When Ti3Pd5 (P4/mmm) (at 15 GPa) is calculated with GGA-PBEsol, the average volume per atom is 14.0 Å³/atom.
We ran r²SCAN+U on Pu3TlBr8 (R-3m, No. 166) and found that its dNN(Pu–Br) is 2.97 Å and its dNN(Tl–Br) is 3.35 Å.